BeEuO5Sm2 (P2_1/c, No. 14) by r²SCAN -> stiffness coefficient c44 66.4 GPa, stiffness coefficient c55 84.0 GPa, stiffness coefficient c66 95.0 GPa, stiffness coefficient c15 1.2 GPa, stiffness coefficient c25 5.3 GPa, stiffness coefficient c35 5.9 GPa
As2BaF12 (P1, No. 1) by r2SCAN+rVV10 -> stiffness coefficient c45 -2.8 GPa, stiffness coefficient c46 1.0 GPa, stiffness coefficient c56 -0.5 GPa
CaO6SnY2 (R3, No. 146) by r²SCAN -> stiffness coefficient c15 8.8 GPa
CaLaSe4Sr2 (P2/m, No. 10) by r2SCAN+rVV10 -> stiffness coefficient c11 96.7 GPa, stiffness coefficient c12 28.5 GPa, stiffness coefficient c13 38.3 GPa, stiffness coefficient c22 98.2 GPa, stiffness coefficient c23 40.3 GPa, stiffness coefficient c33 86.9 GPa
BaCdSbH (P4/nmm) by r2SCAN+rVV10 -> stiffness coefficient c11 91.6 GPa, stiffness coefficient c12 17.9 GPa, stiffness coefficient c13 26.6 GPa, stiffness coefficient c33 35.3 GPa, stiffness coefficient c44 26.2 GPa, stiffness coefficient c66 19.8 GPa
Au2CaGa2 (I4/mmm, No. 139) by r²SCAN -> stiffness coefficient c11 90.0 GPa, stiffness coefficient c12 66.7 GPa, stiffness coefficient c13 81.2 GPa, stiffness coefficient c33 117 GPa, stiffness coefficient c44 23.9 GPa, stiffness coefficient c66 20.3 GPa
FeScSi2 (Pbam, No. 55) by r²SCAN -> stiffness coefficient c11 218 GPa, stiffness coefficient c12 55.8 GPa, stiffness coefficient c13 55.1 GPa, stiffness coefficient c22 259 GPa, stiffness coefficient c23 59.5 GPa, stiffness coefficient c33 316 GPa
Ag3O8P2 (P1, No. 1) by r²SCAN -> stiffness coefficient c11 87.3 GPa, stiffness coefficient c12 32.4 GPa, stiffness coefficient c13 38.7 GPa, stiffness coefficient c22 65.8 GPa, stiffness coefficient c23 35.7 GPa, stiffness coefficient c33 73.7 GPa
C10H11NO2 (P-1) by r2SCAN+rVV10 -> stiffness coefficient c11 24.8 GPa, stiffness coefficient c12 11.5 GPa, stiffness coefficient c13 12.4 GPa, stiffness coefficient c22 19.9 GPa, stiffness coefficient c23 9.6 GPa, stiffness coefficient c33 36.9 GPa
Co3FeO12Sr6 (C2, No. 5) by r2SCAN+U (remark: elastically unstable) -> stiffness coefficient c46 -31.6 GPa
Ba2LaF6 (Immm) by r²SCAN -> stiffness coefficient c44 32.6 GPa, stiffness coefficient c55 23.7 GPa, stiffness coefficient c66 31.2 GPa
IrLaMg2 (Cmcm, No. 63) by r²SCAN -> stiffness coefficient c44 33.0 GPa, stiffness coefficient c55 52.7 GPa, stiffness coefficient c66 18.7 GPa
MgNiO4Rh (Imma, No. 74) by r2SCAN+U -> stiffness coefficient c11 249 GPa, stiffness coefficient c12 107 GPa, stiffness coefficient c13 139 GPa, stiffness coefficient c22 274 GPa, stiffness coefficient c23 145 GPa, stiffness coefficient c33 221 GPa
CoCuPtTi (Pmmm, No. 47) by r²SCAN -> stiffness coefficient c11 261 GPa, stiffness coefficient c12 139 GPa, stiffness coefficient c13 153 GPa, stiffness coefficient c22 218 GPa, stiffness coefficient c23 118 GPa, stiffness coefficient c33 303 GPa
Mg2Au3Al (Cmmm) by r²SCAN -> stiffness coefficient c11 174 GPa, stiffness coefficient c12 55.8 GPa, stiffness coefficient c13 93.8 GPa, stiffness coefficient c22 146 GPa, stiffness coefficient c23 95.4 GPa, stiffness coefficient c33 120 GPa
ordered Hf0.5Zr0.5O2 (P2_1/c, No. 14) by r²SCAN -> stiffness coefficient c11 329 GPa, stiffness coefficient c12 179 GPa, stiffness coefficient c13 158 GPa, stiffness coefficient c22 273 GPa, stiffness coefficient c23 164 GPa, stiffness coefficient c33 408 GPa